Computed values

Crystal, Space group, Theory, Result
BiAsSeTe2, "P2/m, No. 10", r2SCAN+rVV10, volume of the conventional unit cell (Z = 2) 301.6 Å³
Y2Cu3Zn4, Fmmm, DFT (r2SCAN), volume of the conventional unit cell 595.8 Å³; number of formula units Z 4; volume per atom 16.55 Å³
CaPdSi, P21/c, revTPSS, volume of the conventional unit cell 229.6 Å³; number of atoms in the cell 12; volume per atom 19.13 Å³
Ag2ZnSnTeS3, "Cm, No. 8", hybrid DFT (HSE06), volume of the conventional unit cell 403.5 Å³; number of atoms in the cell 16; volume per atom 25.22 Å³